PdMg5 (space group P-62m) by revTPSS => electronic density of states near the Fermi level (within about 0.2 eV) 0.377 states/eV per atom
PbZn4Te5 (space group R-3m), at 4 GPa by r2SCAN => electronic density of states near the Fermi level (within about 0.2 eV) 0.218 states/eV per atom
Al3BN3Sb (space group P3m1) by PBEsol => electronic density of states near the Fermi level (within about 0.2 eV) 0.129 states/eV per atom
ordered Sn0.5Si0.5As (space group I-42d) by PBEsol => electronic density of states near the Fermi level (within about 0.2 eV) 0.128 states/eV per atom
Pt2PdCu3 (space group P4/mmm), (110) surface, 3.9 Å film by LDA => electronic density of states near the Fermi level (within about 0.2 eV) 1.067 states/eV per atom
NbTaC (space group Fmmm) by PBEsol => electronic density of states near the Fermi level (within about 0.2 eV) 0.459 states/eV per atom, G_Hill 139.5 GPa, isotropic Young's modulus in the Voigt–Reuss–Hill (VRH) scheme 358.3 GPa, VRH Poisson's ratio 0.284, longitudinal sound velocity vl (polycrystalline) 6.098 km s⁻¹, transverse elastic wave velocity in the polycrystal 3.348 km s⁻¹
MoTi3Si4 (010) (space group Cmc21), t_film = 9.9 Å by PBEsol => electronic density of states near the Fermi level (within about 0.2 eV) 0.752 states/eV per atom
Sn3S3Se2Te (space group P3m1), (0001) plane strained biaxially by -0.8% by LDA (remark: doubtful: the average over energy may be far from the value at the Fermi level itself, and can even change the other way) => electronic density of states near the Fermi level (within about 0.2 eV) 0.157 states/eV per atom
RhBa4P (space group C2/m), (001) plane strained biaxially by -0.8% by PBEsol => electronic density of states near the Fermi level (within about 0.2 eV) 0.765 states/eV per atom, ΔE vs. the undeformed cell 0.483 meV/atom, average in-plane stress (tensile positive) -0.170 GPa
ZnFe2Co (space group P4mm) by HSE06 => electronic density of states near the Fermi level (within about 0.2 eV) 0.386 states/eV per atom, spin polarization around the Fermi energy -35.63 %, max. atomic spin moment ms 3.128 μB
CoTeS (space group P3m1), 2D sheet, layer count 1 by LDA => electronic density of states near the Fermi level (within about 0.2 eV) 0.467 states/eV per atom
CoVSi (space group P-62m), at the lattice parameters of MnCoSi by r2SCAN => electronic density of states near the Fermi level (within about 0.2 eV) 0.731 states/eV per atom, spin polarization around the Fermi energy 16.62 %, max. atomic spin moment ms 0.697 μB
RhMo (space group P-6m2) by r2SCAN+SOC => electronic density of states near the Fermi level (within about 0.2 eV) 0.903 states/eV per atom, ⟨vF⟩ 4.953 10⁵ m/s
MgCu2In (space group Fm-3m) by LDA => electronic density of states near the Fermi level (within about 0.2 eV) 0.205 states/eV per atom, ⟨vF⟩ 12.85 10⁵ m/s
Au3GeS4 (space group I-42m) by PBEsol => electronic density of states near the Fermi level (within about 0.2 eV) 0.554 states/eV per atom
GaFe (space group Pm-3m) by PBEsol+SOC (remark: doubtful: the result may owe much to the strain of another method's geometry) => electronic density of states near the Fermi level (within about 0.2 eV) 1.282 states/eV per atom
BAl3P3Sb (space group Pmm2) by LDA => electronic density of states near the Fermi level (within about 0.2 eV) 0.122 states/eV per atom